According to DFT (r2SCAN), Au9 Pt4 Sc11 (Cmmm, no. 65) has an average Sc Bader charge of 1.66 e, an average Pt Bader charge of -1.52 e and an average Au Bader charge of -1.35 e.
According to DFT (r2SCAN), CaCoCuGe2 (I-4m2) has an average Ca Bader charge of 1.40 e, an average Co Bader charge of -0.08 e, an average Cu Bader charge of -0.18 e and an average Ge Bader charge of -0.57 e.
At the DFT (r2SCAN) level, Bi1 Ca1 F5 (C2/c, no. 15) shows an average Ca Bader charge of 1.71 e, an average Bi Bader charge of 2.27 e and an average F Bader charge of -0.80 e.
At the DFT (r2SCAN) level, Al1 Li3 O4 Rb2 (Ibam, no. 72) shows an average Rb Bader charge of 0.82 e, an average Li Bader charge of 0.87 e, an average Al Bader charge of 2.52 e and an average O Bader charge of -1.70 e.
At the DFT (r2SCAN) level, Cs3NbF6 (P-1) shows an average Cs Bader charge of 0.92 e, an average Nb Bader charge of 2.19 e and an average F Bader charge of -0.82 e.
At the r²SCAN+rVV10 level, Si2 Sn1 Te3 Y6 (C2/m, no. 12) shows an average Y Bader charge of 1.72 e, an average Sn Bader charge of -1.88 e, an average Si Bader charge of -2.11 e and an average Te Bader charge of -1.39 e.
At the r²SCAN+rVV10 level, Ba2 Se4 Sr1 Y1 (P2/m, no. 10) shows an average Ba Bader charge of 1.32 e, an average Sr Bader charge of 1.46 e, an average Y Bader charge of 1.88 e and an average Se Bader charge of -1.50 e.
At the DFT (r2SCAN) level, Sn2(SO4)3 (P-1) shows an average Sn Bader charge of 2.21 e, an average S Bader charge of 4.09 e and an average O Bader charge of -1.39 e.
According to DFT (r2SCAN), Ca1 S4 Y3 (Pmmm, no. 47) has an average Ca Bader charge of 1.44 e, an average Y Bader charge of 1.75 e and an average S Bader charge of -1.67 e.
At the DFT (r2SCAN) level, Bi1 C4 N4 Rb1 S4 (P2₁2₁2, no. 18) shows an average Rb Bader charge of 0.89 e, an average Bi Bader charge of 1.86 e, an average C Bader charge of 0.49 e, an average N Bader charge of -1.44 e and an average S Bader charge of 0.26 e.
According to r²SCAN+U, MnO(SeO4) (C2/c) has an average Mn Bader charge of 2.06 e, an average Se Bader charge of 2.97 e and an average O Bader charge of -1.01 e.
According to DFT (r2SCAN), orthorhombic barium digermanide has an average Ba Bader charge of 1.33 e and an average Ge Bader charge of -0.67 e.
According to DFT (r2SCAN), Ba4 N5 Np1 (I4, no. 79) has an average Ba Bader charge of 1.35 e, an average Np Bader charge of 2.29 e and an average N Bader charge of -1.54 e.
At the DFT (r2SCAN) level, AcOBr (P4/nmm) shows an average Ac Bader charge of 2.23 e, an average O Bader charge of -1.45 e and an average Br Bader charge of -0.79 e.
According to DFT (r2SCAN), tetragonal Mn₂NiGa has an average Mn Bader charge of 0.36 e, an average Ni Bader charge of -0.55 e and an average Ga Bader charge of -0.17 e.
According to DFT (r2SCAN), Ag1 Au1 Pd2 (P4/mmm, no. 123) has an average Pd Bader charge of -0.02 e, an average Ag Bader charge of 0.24 e and an average Au Bader charge of -0.20 e.